Calculated properties

Task: estimate the DFT-r2SCAN result for K2TaF6 (P42/mnm).
Answer: local magnetic moment on Ta 0.42 μB